First-principles data

Ba1 O6 Sn1 Te1 (#163), at T = 600 K | DFT (r2SCAN) | v_median of heat carriers along the axis of largest κ 2.0 km s⁻¹ | median lifetime of the phonons responsible for heat conduction along the easiest heat-flow direction 5.4 ps
BaGa2Se2S2 (Cccm), at 600 K | r²SCAN+rVV10 | median phonon group velocity (heat-carrying modes, minimum-κ direction) 1.4 km s⁻¹ | median lifetime of heat-carrying phonons along the direction of lowest thermal conductivity 11 ps